Simulation summary

crystal	symmetry	functional	remark	undoped Seebeck coefficient (300 K) [μV/K]	undoped Seebeck coefficient (600 K) [μV/K]	undoped Seebeck coefficient (900 K) [μV/K]
HgCu<sub>2</sub>GeTeS<sub>3</sub>	Cm	r2SCAN + SOC	The undoped crystal's own electrons and holes change the coefficient by 10 μV/K or more up to 10¹⁸ per cm³ at 300 K, up to 10¹⁹ at 600 K and up to 10²⁰ at 900 K, and the second set's often at heavier doping and lower temperature too. Those values, of which some even have their sign reversed, hang on the gap, and on giving electrons and holes the same relaxation time. r2SCAN usually makes a gap too narrow. HSE06 gives these bands a gap of 0.80 eV	-229	-132	-107